DFT results

tetragonal Ti4WMn5 intermetallic [P4/mmm] | r2SCAN (remark: doubtful) | cell volume V (Z = 1): 133.7 Å³
rhombohedral F6PTl [R-3m] | HSE06 | cell volume V (hexagonal axes, Z = 3): 385.7 Å³